Calculated properties

| Crystal | Symmetry | Theory | Result |
|---|---|---|---|
| orthorhombic CsUAuSe₃ | Cmcm, #63 | r2SCAN | unit-cell volume (24 atoms) 734.4 Å³ |
| Ba6Pt2Zn | P-31m | r2SCAN | cell volume 421.8 Å³; number of atoms in the cell 9 |
| hexagonal scandium(II) oxide | P6₃/mmc, #194 | optB86b-vdW | unit cell volume (Z = 2) 44.20 Å³ |
| Cd2HgZnTe2SeS | Pmm2 | r²SCAN+D3(BJ)+SOC | cell volume V 230.0 Å³; number of formula units Z 1 |